First-principles data

## Ni3Co3FePt (space group No. 99)
PBEsol results
remark: doubtful; another spin order may be lower
net moment: 10.23 μB/formula unit

## Al5Cd6Cu6GeS18 (space group No. 6)
HSEsol results
total magnetic moment per formula unit: 0.00 μB

## Rh3Cr (space group No. 221)
r2SCAN results
remark: other calculations of this phase find no net moment
M_tot: 1.71 μB per formula unit

## InMg4Ca3Sr2 (space group No. 166)
PBE results
magnetic moment: 0.00 μB per formula unit

## Bi4Cr3SrO12 (space group No. 204)
PBE+U results
remark: another spin order may be lower
net magnetisation per formula unit: 3.62 Bohr magnetons

## Al3PSe3 (space group No. 31)
r2SCAN results
magnetic moment: 0.00 μB per formula unit

## Rh2NiHf (space group No. 123)
r2SCAN results
net magnetic moment: 0.97 μB/formula unit

## W3Gd2Si4 (space group No. 14)
PBE+U results
remark: another spin order may be lower
net magnetic moment: 14.01 μB per formula unit

## LaAsO (space group No. 63)
r2SCAN results
net moment per formula unit: 0.00 μB

## Au2Ca (space group No. 191)
PBEsol results
total magnetic moment: 0.00 μB per formula unit

## Ga11Na2O17 (space group No. 166)
r2SCAN results
magnetic moment: 0.00 μB/formula unit

## HoOCl (space group No. 129)
r2SCAN+rVV10 results
remark: 4f moments left out
total spin moment per formula unit: 0.00 μB

## krauskopfite (BaSi2O4(OH)2·2H2O)
r2SCAN results
total magnetic moment: 0.00 μB/formula unit

## Eu4H9 (space group No. 139)
HSE06 results
remark: the magnetic order is undecided
magnetic moment per formula unit: 27.00 μB

## HfMgLi2O4 (space group No. 119)
PBE results
magnetic moment: 0.00 μB/formula unit

## ULi3Te4 (space group No. 13)
r2SCAN+rVV10 results
net moment per formula unit: 0.00 μB

## Pt9Gd (space group No. 166)
PBE results
total magnetic moment per formula unit: 6.98 μB

## V2Pb3O9 (space group No. 11)
r2SCAN+U results
total magnetic moment: 0.00 μB/formula unit

## Tc2ZrSb (space group No. 225)
r2SCAN results
total spin moment: 0.00 μB per formula unit

## MgYGeH (space group No. 187)
r2SCAN results
magnetic moment: 0.00 μB per formula unit

## Hf2Tl3O4F3 (space group No. 139)
r2SCAN results
total magnetic moment: 0.00 μB/formula unit

## CoFe2Mn (space group No. 216)
r2SCAN results
magnetic moment: 10.51 μB per formula unit

## CrW3 (space group No. 225)
r2SCAN results
net magnetisation per formula unit: 0.23 Bohr magnetons

## Fe4NiMgO8 (space group No. 160)
LDA+U results
magnetic moment per formula unit: 22.00 μB

## W2Li2O7 (space group No. 2)
r2SCAN+U results
M_tot: 0.00 μB per formula unit

## Cu6Ni5Mn (space group No. 71)
r2SCAN results
remark: another spin order may be lower
total spin moment: 6.04 μB/formula unit

## BiHgNb6 (space group No. 63)
r2SCAN results
total magnetic moment per formula unit: 0.00 μB

## ZnCu3Ni6 (space group No. 8)
r2SCAN results
total spin moment: 2.9 μB/formula unit

## AgZn2MnSe4 (space group I-42m)
r2SCAN results
total magnetic moment: 4.0 μB per formula unit

## Mn2Mo (space group No. 227)
r2SCAN results
magnetic moment per formula unit: 0.00 μB

## Fe2TmSi2 (space group No. 139)
HSE06 results
total magnetic moment: 3.97 μB per formula unit

## VCaI4 (space group No. 10)
HSE06+D3(BJ) results
remark: another spin order may be lower
net magnetic moment: 3.0 μB/formula unit